a hydrogen-like model (on r²SCAN+rVV10's band mass) run on Cu2CdGeTe2Se2 (space group C2), interstitial F (remark: a hydrogen-like estimate) finished: acceptor level position above E_v = 0.04 eV, depth of the deepest CTL from the closest band edge = 0.04 eV
r²SCAN, against HSE06's band edges run on Sc3IrO6 (space group R-3), interstitial O finished: acceptor level position above E_v = 1.06 eV, depth of the deepest CTL from the closest band edge = 1.53 eV
r²SCAN+rVV10, against HSE06's band edges run on CdZn2Se3 (space group Cc), Sb on Se's site finished: acceptor level position above E_v = 1.04 eV, depth of the deepest CTL from the closest band edge = 1.04 eV, defect-related photoluminescence (PL) peak energy = 0.72 eV, classical barrier for nonradiative carrier capture = 0.42 eV
r²SCAN, against HSE06's band edges run on La3SnO6 (space group R-3), Na on La's site finished: acceptor level position above E_v = 1.66 eV, depth of the deepest CTL from the closest band edge = 1.65 eV
r²SCAN, against HSE06's band edges run on tetragonal SrHfO3 (space group I4/mcm), Cs on Sr's site finished: acceptor level position above E_v = 0.81 eV, depth of the deepest CTL from the closest band edge = 0.81 eV